Calculated properties

Sc2Cu2Ga [P4/mbm] by DFT-r2SCAN => plasma frequency 4.56 eV, rms Fermi velocity 4.38 ×10⁵ m/s, resistivity times mean free path 11.0 ×10⁻¹⁶ Ω m², lowest plasma frequency 3.77 eV, highest plasma frequency 5.82 eV, resistivity times mean free path along best axis 6.73 ×10⁻¹⁶ Ω m²
Ti2ZnGe3 [Amm2], +1% biaxial strain in the (100) plane by DFT-r2SCAN (remark: without LO-TO splitting) => highest zone-center phonon frequency 305 cm-1
TiAl(101) covered by SiO2(101) [P4_12_12] by r2SCAN+rVV10 (remark: this method missed its lab check) => electronic permittivity of the film along the normal 2.25
monoclinic HfO2, defect pair of a lanthanum atom occupying a hafnium lattice site and a lithium interstitial defect by PBE0 (remark: some electrons of La_Hf–Li_i(-2) may be the host's own; some electrons of Li_i(-1) may be the host's own) => binding energy (positive if they attract) (La_Hf(-1) + Li_i(-1) → La_Hf–Li_i(-2)) 0.02 eV
CaSb4Te7 [P-3m1] by r2SCAN+rVV10 => vibrational free energy (50 K) 16 meV/atom, vibrational free energy (100 K) 8 meV/atom, vibrational free energy (200 K) -22 meV/atom, vibrational free energy (298 K) -65 meV/atom, vibrational free energy (600 K) -241 meV/atom, vibrational free energy (1000 K) -534 meV/atom
Ca3Ge2As4 [P2_1/c], conduction electrons by r2SCAN + SOC (remark: The undoped crystal's own electrons and holes change the coefficient by 10 μV/K or more up to 10¹⁸ per cm³ at 900 K, and the second set's often at heavier doping and lower temperature too. Those values hang on the gap, and on giving electrons and holes the same relaxation time. r2SCAN usually makes a gap too narrow. In the DFT code and without spin-orbit coupling, HSE06 gives these bands a gap of 1.22 eV) => Seebeck coefficient at 900 K (doping 1e+18 per cm³) -527 μV/K, Seebeck coefficient at 900 K (doping 1e+19 per cm³) -469 μV/K, Seebeck coefficient at 900 K (doping 1e+20 per cm³) -274 μV/K, Seebeck coefficient at 900 K (doping 1e+21 per cm³) -92 μV/K
TiCuZn intermetallic [P-62m] by DFT-r2SCAN => nearest neighbours (Cu–Zn) 2.48 Å, nearest neighbours (Ti–Cu) 2.63 Å
magnesium zirconium ruthenium germanide Mg2ZrRu4Ge [P4/mmm] by DFT-PBEsol => formation energy -0.2 eV/atom